DFT results

crystal; symmetry; functional; double refraction; real part of the refractive index
AgAlI4; Cmcm; r2SCAN, of the electrons alone, at long wavelengths; 0.075; 2.114